DFT results

cotunnite-type BaH₂ by DFT (PBEsol) -> lowest optical phonon at the zone centre (negative if imaginary) 62.39 cm⁻¹, mean linear thermal expansion coefficient at 300 K 12.61 10⁻⁶/K, mean Grüneisen parameter at 300 K 0.806, heat capacity at constant pressure at 300 K 46.14 J/(mol K), entropy at 298.15 K 57.60 J/(mol K) [experimental value: heat capacity 46 J/(mol K) (298 K), standard entropy 63 J/(mol K) (298 K)]